Calculated properties

r2SCAN+rVV10 run on triclinic MoCd8Hg2LiS12 (P1) finished: computed electronic band gap = 0.06 eV
r2SCAN run on monoclinic ReMoTaCsTe3 (P21/m) finished: formation enthalpy = -0.62 eV atom⁻¹
r2SCAN run on Na2Pb3ZrS6 (C2/m) finished: per-atom electron population of the occupied Pb(6s) states = 1.9, centre of gravity of the occupied Pb 6s states with respect to the top of the valence band = -7.23 eV, per-atom electron population of the occupied Pb(6p) states = 1.5, per-atom electron population of the occupied Zr(4d) states = 2.5, per-atom electron population of the occupied S(3p) states = 4.8, centre of gravity of the occupied S 3p states with respect to the top of the valence band = -2.56 eV
r2SCAN run on Nd5Ir3 (P4/ncc) finished: dNN(Nd–Ir) = 2.93 Å
r2SCAN run on tetragonal scandium copper arsenide (ScCu4As2) (P42/mnm) finished: cell volume per atom = 14.5 Å³ per atom
r2SCAN run on hexagonal strontium tin oxide (Sr2Sn3O8) (P63mc) finished: largest longitudinal piezoelectric stress constant = 0.28 C m⁻², maximum d33 over all directions = 5.5 pC/N, highest shear-mode piezoelectric charge coefficient = 13.7 pC/N, absolute hydrostatic piezoelectric constant dh = 0.5 pC/N, highest longitudinal piezoelectric coefficient g = 67.3 mV m/N, maximum k_t² = 0.7 %
r2SCAN run on rhombohedral Ca2Pd3Sn intermetallic (R-3m) finished: average Ca Bader charge = 1.37 e, average Pd Bader charge = -0.87 e, average Sn Bader charge = -0.12 e
r2SCAN run on trigonal cesium scandium selenide (CsSc2Se3) (P-3m1) finished: E_surf for the lowest-energy termination of the most easily formed face = 0.35 J m-2, work function ϕ of the energetically favoured termination of the easiest-to-form crystal face = 1.92 eV
MS0 run on orthorhombic La2YTi intermetallic (Pmmm) finished: N(E) within ~0.2 eV of EF = 1.294 states/eV per atom, avg. Fermi velocity vF = 3.042 10⁵ m/s
r2SCAN run on trigonal PdLaSbO6 (P-31c) finished: bulk modulus = 147 GPa
r2SCAN+rVV10 run on Sn5S7 (P-3m1), -1.6% biaxial strain in the (0001) plane finished: strain perpendicular to the (0001) plane = 1.728 %
r2SCAN shifted to the HSE06 gap run on monoclinic SrBr2O6 (Cc) finished: refractive index at 589 nm in a direction 12° from the a axis = 1.76, refractive index along the b axis at 589 nm = 1.81, n (λ = 589 nm, E at 42° to c) = 1.85
r2SCAN+U run on 6H-MnCsF3 finished: energy above the convex hull = 0.0 meV per atom, crystallographic density Dx = 4.79 g/cm^3
MACE-MPA-0 (machine-learned potential) run on orthorhombic WV2Re2Al intermetallic (Imm2), 1:1 superlattice finished: formation enthalpy = -0.01 eV atom⁻¹
HSE06 run on trigonal lanthanum magnesium copper phosphide (LaMgCuP2) (P3m1) finished: computed direct gap Eg^dir = 1.82 eV, computed Eg (with SOC) = 1.03 eV
r2SCAN+rVV10 with HSE06 band edges run on In(101) on Ta2O5(100) (B-type pentoxide structure) finished: n-type Schottky barrier = 0.402 eV
r2SCAN run on AgRuO4 (I41/a), (101) surface, ending in Ag over O finished: electron work function = 5.34 eV
r2SCAN run on tetragonal calcium rhodium silicide (CaRhSi) (P4/nmm) finished: cell volume per atom = 19.5 Å³ per atom
r2SCAN+rVV10 run on tetragonal V4S9Br4 (P4/nmm), T = 300 K finished: phonon frequency at which cumulative κ_lat reaches 50% of the total = 32 1/cm, phonon frequency at which cumulative κ_lat reaches 90% of the total = 97 1/cm
r2SCAN+rVV10 run on P-AuBr finished: electron effective mass in the ab plane = 0.67 m₀, me*[001] = 0.65 m₀
r2SCAN run on triclinic ZnGa3Al2 intermetallic (P-1) finished: per-atom electron population of the occupied Al(3p) states = 2.0, mean energy of the filled aluminum 3p states measured from the Fermi level = -4.59 eV
r2SCAN+D3(BJ) run on rhombohedral zinc indium selenide (ZnIn2Se4) (R3m) finished: electron effective mass = 0.09 m₀
r2SCAN+U run on cubic manganese rhodium oxide (Mn2Rh2O7) (Fd-3m) finished: position of the reflectivity dip = 490 nm, dip reflectance = 11 %
r2SCAN run on monoclinic yttrium scandium nitride (YSc5N6) (C2/m) finished: one-dimensional rms displacement of Y atoms at 298 K = 0.052 Å, one-dimensional rms displacement of Sc atoms at 298 K = 0.059 Å, one-dimensional rms displacement of N atoms at 298 K = 0.064 Å
r2SCAN run on tetragonal Sr2Pt3GaAl4 intermetallic (P-4m2) finished: average volume of strontium atoms by Bader partitioning = 17.9 Å3, average volume of platinum atoms by Bader partitioning = 34.9 Å3, average volume of gallium atoms by Bader partitioning = 23.4 Å3, average volume of aluminum atoms by Bader partitioning = 8.9 Å3
r2SCAN run on orthorhombic YPd7Cu5 intermetallic (Imm2) finished: position of the reflectivity dip = 480 nm, dip reflectance = 53 %
r2SCAN run on Sc5Sb4Se (Immm) finished: formation enthalpy = -1.26 eV atom⁻¹
r2SCAN run on tetragonal ScBi2O4F (P4/mmm) finished: cell volume per atom = 14.4 Å³ per atom
r2SCAN+rVV10 run on orthorhombic barium palladium sulfide (Ba2PdS3) (Immm) finished: width of the photon-energy range with hyperbolic dispersion = 0.26 eV, mean ε2 over 800–2500 nm (interband only, no Drude term) = 3.7
r2SCAN with HSE06 band edges run on La3In on InP(110) (remark: this method failed its lab check) finished: n-type Schottky barrier = 0.28 eV, p-type Schottky barrier = 1.05 eV
r2SCAN run on monoclinic sodium copper tin sulfide (Na2Cu2SnS4) (C2/m) finished: mean energy of the filled sulfur 3p states measured from the Fermi level = -3.64 eV
r2SCAN+rVV10 shifted to the HSE06 gap run on rhombohedral Ag2LiAsBr6 (R3) finished: n(0) = 2.28, ε∞ = 5.22, refractive index at 589 nm = 2.44, Δn(λ → ∞) = 0.016, Δn(589 nm) = 0.030, Vd = 10